Calculated properties

| Crystal | Case | Theory | E_strain [meV atom⁻¹] | avg. in-plane σ_2D (tension > 0) [N/m] |
|---|---|---|---|---|
| ordered Mo₀.₇₅W₀.₂₅S₂ | sheet, both in-plane lattice constants changed by +0.8% | PET-MAD-S 1.6 (machine-learned potential) | 2.184 | 1.447 |